When tetragonal Rh₂CrSn in I4/mmm, #139 is calculated with OFR2, the magnetic moment is 0.00 μB per formula unit.

When olivine lithium nickel phosphate is calculated with HSE (remark: in its own antiferromagnetic order), the magnetic moment is 0.00 μB per formula unit.

We ran r2SCAN+rVV10 on orthorhombic CsSiN₂H in Pca2₁, #29 and found that its magnetic moment is 0.00 μB per formula unit.

We ran r2SCAN+U+rVV10 on TlCaVCl6 in P312 and found that its magnetic moment is 2.00 μB per formula unit.

When NbCoNiAl in P4mm is calculated with r²SCAN, the magnetic moment is 0.30 μB per formula unit.

When orthorhombic Ba₂VN₃ in Cmce, #64 is calculated with r²SCAN, the magnetic moment is 0.00 μB per formula unit.

When orthorhombic ZrMn₂GeC in Cmcm, #63 is calculated with r²SCAN, the magnetic moment is 0.00 μB per formula unit.

We ran rVV10 on hexagonal MoVTe₄ in P-6m2, #187 and found that its magnetic moment is 0.98 μB per formula unit.

When tetragonal K₂BaLa₂Ti₄O₁₃ in I4/mmm, #139 is calculated with r²SCAN, the magnetic moment is 0.00 μB per formula unit.

We ran r²SCAN on triclinic AlBr₂O₄(ClO₂) in P1, #1 and found that its magnetic moment is 0.00 μB per formula unit.

We ran r²SCAN on BaCuC in C2/m and found that its magnetic moment is 0.00 μB per formula unit.

When orthorhombic Zn₂VO₄ in Imma, #74 is calculated with r2SCAN+U, the magnetic moment is 0.00 μB per formula unit.

We ran GGA-PBE on orthorhombic LuNiGa₄ in Cmcm, #63 and found that its magnetic moment is 0.00 μB per formula unit.

When cubic CoCu₄Sn in F-43m, #216 is calculated with r²SCAN (remark: not the ground state; doubtful), the magnetic moment is 1.95 μB per formula unit.

We ran GGA-PBEsol on orthorhombic cobalt tellurite (CoTeO₃) in Pnma, #62 (remark: not the ground state) and found that its magnetic moment is 2.99 μB per formula unit.

When MnP-type platinum monogermanide is calculated with GGA-PBEsol, the magnetic moment is 0.00 μB per formula unit.